Q: What does MS-PBEl give for Y3AsTe2 (P-3m1)?
A: The calculated energy gap is 0.00 eV.